Within r²SCAN, Sr$_{2}$Ag$_{4}$Zn$_{3}$In in P-4m2, No. 115 is found to have an absolute value of the nuclear quadrupole coupling constant of indium of 172 MHz and a highest NQR transition frequency for In of 28.7 MHz. Within r²SCAN, LiCaOCl in P63mc is found to have an absolute value of the nuclear quadrupole coupling constant of calcium of 6.07 MHz, a highest NQR transition frequency for Ca of 1.30 MHz, an electric field gradient V$_{zz}$ at O of -0.016 ×10²¹ V/m², an EFG asymmetry parameter η at the O site of 0.00, an absolute value of the nuclear quadrupole coupling constant of oxygen of 0.0098 MHz and a highest NQR transition frequency for O of 0.0029 MHz.